Calculations on Na5I4Br in I4/mmm with r2SCAN+rVV10 yield a mean Na Bader volume of 10.1 Å^3, a mean I Bader volume of 54.2 Å^3 and a mean Br Bader volume of 47.0 Å^3.
With r2SCAN meta-GGA, we obtain for Rh₃Sc₄Ge in Pmmm, #47 a mean Sc Bader volume of 10.4 Å^3, a mean Rh Bader volume of 23.8 Å^3 and a mean Ge Bader volume of 23.5 Å^3.
With r2SCAN meta-GGA, we obtain for PtPd₃B in Imma, #74 a mean Pd Bader volume of 15.4 Å^3, a mean Pt Bader volume of 17.4 Å^3 and a mean B Bader volume of 5.3 Å^3.
With r2SCAN meta-GGA, we obtain for AuNiTi₄ in P4/mmm, #123 a mean Ti Bader volume of 13.3 Å^3, a mean Ni Bader volume of 18.0 Å^3 and a mean Au Bader volume of 23.1 Å^3.
Calculations on MnSrBaTe₃ in Cmcm, #63 with r2SCAN+rVV10 yield a mean Ba Bader volume of 29.7 Å^3, a mean Sr Bader volume of 19.9 Å^3, a mean Mn Bader volume of 16.7 Å^3 and a mean Te Bader volume of 49.0 Å^3.
Calculations on Au₁₂Cu₅Sr₂ in R-3m, #166 with r2SCAN meta-GGA yield a mean Sr Bader volume of 18.2 Å^3, a mean Cu Bader volume of 12.4 Å^3 and a mean Au Bader volume of 20.7 Å^3.
Calculations on AlInY₃ in Cmcm, #63 with r2SCAN meta-GGA yield a mean Y Bader volume of 21.5 Å^3, a mean In Bader volume of 34.6 Å^3 and a mean Al Bader volume of 31.8 Å^3.
With r2SCAN meta-GGA, we obtain for Tc₃MoTi₂ in P4/mmm, #123 a mean Ti Bader volume of 9.5 Å^3, a mean Mo Bader volume of 14.1 Å^3 and a mean Tc Bader volume of 18.7 Å^3.
Calculations on RuMn₃Sc₂ in C2/m, #12 with r2SCAN meta-GGA yield a mean Sc Bader volume of 11.6 Å^3, a mean Mn Bader volume of 16.8 Å^3 and a mean Ru Bader volume of 24.2 Å^3.
Calculations on Zr₂CrSe₄ in C2/m, #12 with r2SCAN meta-GGA yield a mean Cr Bader volume of 12.2 Å^3, a mean Zr Bader volume of 14.1 Å^3 and a mean Se Bader volume of 28.7 Å^3.
Calculations on K2VBr2Cl4 in I4/m with r2SCAN+U+rVV10 yield a mean K Bader volume of 20.9 Å^3, a mean V Bader volume of 8.6 Å^3, a mean Br Bader volume of 35.2 Å^3 and a mean Cl Bader volume of 29.4 Å^3.
With r2SCAN meta-GGA, we obtain for GaIn₂La₃ in P-3m1, #164 a mean La Bader volume of 25.9 Å^3, a mean In Bader volume of 34.1 Å^3 and a mean Ga Bader volume of 31.7 Å^3.
Calculations on RbCaMnI5 in C2/c with r2SCAN+U+rVV10 yield a mean Rb Bader volume of 31.3 Å^3, a mean Ca Bader volume of 14.7 Å^3, a mean Mn Bader volume of 16.6 Å^3 and a mean I Bader volume of 55.9 Å^3.
With r2SCAN meta-GGA, we obtain for Ca2Rh3Ir in P63/mmc a mean Ca Bader volume of 12.4 Å^3, a mean Rh Bader volume of 19.5 Å^3 and a mean Ir Bader volume of 22.1 Å^3.
Calculations on Ca2MgF6 in P42/mnm with r2SCAN meta-GGA yield a mean Ca Bader volume of 11.8 Å^3, a mean Mg Bader volume of 4.6 Å^3 and a mean F Bader volume of 16.3 Å^3.
With r2SCAN meta-GGA, we obtain for NbPt9Zn2 in P4/mmm a mean Nb Bader volume of 11.3 Å^3, a mean Pt Bader volume of 16.6 Å^3 and a mean Zn Bader volume of 10.0 Å^3.